At the r2SCAN with HSE06 band edges level, a Cd vacancy in tetragonal AgCuCdSiS4 in No. 82 (remark: further charges may be stable) shows a (-/0) acceptor level above the valence band of 0.10 eV, a (-/0) acceptor level below the conduction band of 2.02 eV, a (2-/-) double acceptor level above the valence band of 0.51 eV and a (2-/-) double acceptor level below the conduction band of 1.61 eV.

According to r2SCAN meta-GGA, tetragonal CaAu2Si2 in No. 129 has a hyperbolic bandwidth of 0.00 eV and an average interband ε₂ between 800 and 2500 nm of 25.